Calculated properties

## RbMgZnF6 in Imma
r²SCAN results
Curie temperature TC: 143 K
mean-field estimate of the ordering temperature: 212 K
Weiss constant θ: 212 K
energy width of the spin-wave spectrum: 217 meV

## C₄H₆CuO₆ in P2₁/c
r²SCAN+rVV10 results
Curie temperature TC: 7.1 K
mean-field estimate of the ordering temperature: 13 K
Weiss constant θ: 13 K
energy width of the spin-wave spectrum: 14 meV
spin-wave stiffness coefficient: 14 meV Å²
micromagnetic exchange constant: 0.04 pJ/m